PBEsol+U gives orthorhombic EuHgS4Sn [Ama2] (remark: without LO-TO splitting) a highest Γ-point phonon frequency of 373 1/cm.